We ran r2SCAN+rVV10 on Immm RbO (001) on P-4m2 AlGaAs2 (100) [zincblende (110)] and found that its work of interfacial separation is 0.43 J m-2, its d_min (film–substrate) is 3.78 Å and its dipole potential step across the interface is -3.06 eV.
When Fm-3m SrSe (100) on P63/mmc Li3As (0001) is calculated with r2SCAN+rVV10, the work of interfacial separation is 0.47 J m-2, the d_min (film–substrate) is 2.52 Å and the dipole potential step across the interface is 0.08 eV.